First-principles data

GGA-PBEsol gives TiCoGe (P-62m) a net magnetic moment per f.u. of 0.14 μB. r²SCAN gives Hf2ON2 (C2/c, monoclinic) a net magnetic moment per f.u. of 0.00 μB. r²SCAN gives Zr2V3Si3B (Cmcm) a net magnetic moment per f.u. of 0.00 μB. r²SCAN predicts that Cu6MgO8 (Fm-3m) (remark: the magnetic order is undecided) has a net magnetic moment per f.u. of 1.98 μB. HISS predicts that Fe5Hg (Cmmm) (remark: another spin order may be lower) has a net magnetic moment per f.u. of 15.95 μB. MS-PBEl predicts that CaEuPBr (P2/m, monoclinic) (remark: another spin order may be lower) has a net magnetic moment per f.u. of 7.00 μB. r²SCAN predicts that Ba2V2Se5 (P-1, triclinic) (remark: the magnetic order is undecided) has a net magnetic moment per f.u. of 0.00 μB. r²SCAN+rVV10 gives TmNiSn (Pnma, orthorhombic) (remark: 4f moments left out) a net magnetic moment per f.u. of 0.00 μB. PBEsol+U gives LiFeI4 (I-4, tetragonal) a net magnetic moment per f.u. of 0.00 μB. r²SCAN gives Cr2VSe3 (P6_3/mcm, hexagonal) a net magnetic moment per f.u. of 0.00 μB. HSE predicts that Li2TlMnBr6 (P-1, triclinic) (remark: another spin order may be lower) has a net magnetic moment per f.u. of 4.0 μB. MS-B86bl gives RuCuIr2 (Fm-3m) (remark: another spin order may be lower) a net magnetic moment per f.u. of 2.44 μB.